DFT results

the study of adsorption in the RPA (on RPBE's orbitals and structures) predicts that the (0001) surface of RuPt3 in R-3m (sites: 2) has a RPA site-preference energy of CO (top minus best other site) of -0.11 eV.